CaNi2P2O8 in C2/c was studied in r2SCAN+U, where its M_tot equals 0.00 μB per formula unit.

Within GGA-PBEsol, Nb2TaO6 in P42/mnm is found to have a M_tot of 0.00 μB per formula unit.

Within HSE06 hybrid DFT, hexagonal InFeO3 is found to have a M_tot of 0.00 μB per formula unit.

Within r2SCAN meta-GGA, TaPbSe2 in P-6m2 is found to have a M_tot of 0.00 μB per formula unit.